With WC, we obtain for HfNiAl5 (space group P4/mmm) a density of electronic states g(E) within roughly 0.4 eV on either side of the Fermi level of 0.381 states/eV per atom. Calculations on a neutral tantalum interstitial in TaW3S4Se4 (space group Imm2) (supercell of 24 atoms) with DFT (LDA) yield a density of electronic states g(E) within roughly 0.4 eV on either side of the Fermi level of 0.288 states/eV per atom. With hybrid DFT (HSE06), we obtain for a platinum substitutional on silver in Au2Ag (space group I4/mmm) (on 1 of 9 sublattice sites) (remark: doubtful) a density of electronic states g(E) within roughly 0.4 eV on either side of the Fermi level of 0.203 states/eV per atom. Calculations on a neutral vanadium-on-rhodium antisite defect in V2RhPt (space group Cmmm) (supercell of 32 atoms) with hybrid DFT (HSE06) yield a density of electronic states g(E) within roughly 0.4 eV on either side of the Fermi level of 0.636 states/eV per atom. With DFT (r2SCAN), we obtain for a platinum substitutional on gold in LaAuZn2Ge (space group I4mm) (on 1 of 5 sublattice sites) a density of electronic states g(E) within roughly 0.4 eV on either side of the Fermi level of 0.365 states/eV per atom. Calculations on a neutral Al vacancy (site 5 of 7) in Ti5Al11 (space group P4mm) (32-atom cell) with TM yield a density of electronic states g(E) within roughly 0.4 eV on either side of the Fermi level of 0.510 states/eV per atom. With DFT (PBEsol), we obtain for ZrCuSn (space group P-6m2) (fixed ZrCuGa cell) a density of electronic states g(E) within roughly 0.4 eV on either side of the Fermi level of 0.415 states/eV per atom, a free-carrier plasma energy averaged over all directions of 2.167 eV, an intraband plasma frequency ω_p (E ∥ ab) of 2.133 eV, an intraband plasma energy for polarisation parallel to the c axis of 2.234 eV, a bulk resistivity × MFP, directional mean of 26.16 10⁻¹⁶ Ω m² and an ab-plane ρ × λ of 27.12 10⁻¹⁶ Ω m². With hybrid DFT (HSE06), we obtain for an indium substitutional on platinum in WPt2 (space group Immm) (x_In = 25%) a density of electronic states g(E) within roughly 0.4 eV on either side of the Fermi level of 0.469 states/eV per atom. With DFT (r2SCAN), we obtain for In substituting for Si in Fe3Si (space group Fm-3m) (1 in 8) a density of electronic states g(E) within roughly 0.4 eV on either side of the Fermi level of 0.762 states/eV per atom, a spin polarization near the Fermi level of -46.38 % and a largest atomic spin magnetic moment of 2.687 μ_B. Calculations on TiMo3S4Te4 (space group P3m1) (-1% [11-20] uniaxial strain) with rVV10 yield a density of electronic states g(E) within roughly 0.4 eV on either side of the Fermi level of 0.395 states/eV per atom, an E_strained − E_unstrained of 0.552 meV atom⁻¹ and an axial stress under uniaxial loading (tensile positive) of -0.908 GPa. With DFT (r2SCAN), we obtain for Ti2RhNiAg2Al2 (space group P4mm) a density of electronic states g(E) within roughly 0.4 eV on either side of the Fermi level of 0.489 states/eV per atom and a total energy with respect to the P-4m2-ordered phase of 67.60 meV atom⁻¹. Calculations on a lithium substitutional on tungsten (6-fold site) in W2As3 (space group C2/m) (on 1 of 12 sublattice sites) with DFT (PBEsol) yield a density of electronic states g(E) within roughly 0.4 eV on either side of the Fermi level of 0.385 states/eV per atom. With hybrid DFT (HSE06), we obtain for a niobium substitutional on germanium in A15 V3Ge (on 1 of 8 sublattice sites) a density of electronic states g(E) within roughly 0.4 eV on either side of the Fermi level of 0.730 states/eV per atom. With DFT (LDA), we obtain for Ag3GeS4 (space group Pmn21) a density of electronic states g(E) within roughly 0.4 eV on either side of the Fermi level of 0.592 states/eV per atom. With DFT (LDA), we obtain for Ba4CoCuO6 (space group C2/m) a density of electronic states g(E) within roughly 0.4 eV on either side of the Fermi level of 0.427 states/eV per atom, a spin polarization near the Fermi level of -79.99 % and a largest atomic spin magnetic moment of 1.520 μ_B. With DFT (LDA), we obtain for C15 TiCo2 a density of electronic states g(E) within roughly 0.4 eV on either side of the Fermi level of 1.404 states/eV per atom.